Calculated properties

Calculations on LiCu2 (P6/mmm, No. 191) with PET-OMat-S (machine-learned potential) yield a cell volume V (3 atoms) of 37.98 Å³ and a volume per atom of 12.66 Å³. Calculations on Cd2STe (P-4m2, No. 115) with Stillinger-Weber (force field) yield a cell volume V of 116.5 Å³ and a number of formula units Z of 1. Calculations on D023 hafnium trialuminide with revTPSS yield a cell volume V of 268.3 Å³ and a number of atoms in the cell of 16. With MS2, we obtain for WPt6Ga (P4/mmm) a cell volume V (Z = 1) of 118.7 Å³. With TM, we obtain for Al4ZnGa (P4/mmm, No. 123) a cell volume V of 93.10 Å³ and a number of atoms in the cell of 6. Calculations on beta-gallium selenide with r2SCAN+D3(BJ) yield a cell volume V (Z = 4) of 195.9 Å³ and a volume per atom of 24.49 Å³. With r2SCAN meta-GGA, we obtain for V3GaH3 (Pm-3n, No. 223) a cell volume V of 123.2 Å³ and a number of formula units Z of 2. Calculations on Ba2Sr2BeO5 (P212121, No. 19) with r2SCAN+rVV10 yield a cell volume V (40 atoms) of 685.6 Å³. With r2SCAN meta-GGA, we obtain for KS (P-62m) a cell volume V (12 atoms) of 366.2 Å³. With SCAN, we obtain for TaPt3 (P21/m) a cell volume V (16 atoms) of 243.8 Å³. With r2SCAN meta-GGA, we obtain for Ag2CdSiSe2S2 (Pc, No. 7) a cell volume V (16 atoms) of 382.7 Å³. Calculations on NiSi2 (Fm-3m) with GFN1-xTB (tight binding) yield a cell volume V of 179.7 Å³, a number of formula units Z of 4 and a volume per atom of 14.97 Å³. Calculations on Pd4Ag3Hg (Amm2, No. 38) with r2SCAN meta-GGA yield a cell volume V (16 atoms) of 262.2 Å³. Calculations on SbS2 (C2/c, No. 15) with GGA-PBEsol yield a cell volume V of 555.9 Å³, a number of formula units Z of 8 and a volume per atom of 23.16 Å³. Calculations on TaWGe2 (P4/mmm, No. 123) with GGA-PBEsol yield a cell volume V of 68.44 Å³, a number of formula units Z of 1 and a volume per atom of 17.11 Å³. Calculations on Ta4Pt5 (I4/mmm) with r2SCAN meta-GGA yield a cell volume V (Z = 2) of 293.4 Å³. With r2SCAN+rVV10, we obtain for Sc4TaN5 (C2/m) a cell volume V (20 atoms) of 220.0 Å³. Calculations on YLaInSn (F-43m, No. 216) with HSE06 hybrid DFT yield a cell volume V (16 atoms) of 461.4 Å³ and a volume per atom of 28.84 Å³. Calculations on InAl7N8 (Pm, No. 6) with GGA-PBEsol yield a cell volume V of 176.2 Å³, a number of atoms in the cell of 16 and a volume per atom of 11.01 Å³. With GGA-PBEsol, we obtain for WTeO6 (R-3) a cell volume V (hexagonal axes) of 294.9 Å³ and a number of atoms in the cell of 24. Calculations on MoVS3Te (Pmn21) with PBE+D3(BJ) yield a cell volume V of 222.5 Å³ and a number of formula units Z of 2. Calculations on Ac2MnSiO6 (Fm-3m, No. 225) with r2SCAN meta-GGA yield a cell volume V (Z = 4) of 484.0 Å³. Calculations on LuGaAl2O6 (R3, No. 146) with MACE-MPA-0+D3(BJ) (machine-learned potential) yield a cell volume V (hexagonal axes) of 298.5 Å³ and a number of atoms in the cell of 30. With r2SCAN+rVV10, we obtain for Rb4CaCr3Cl12 (R-3, No. 148) a cell volume V (hexagonal axes, Z = 3) of 1551 Å³.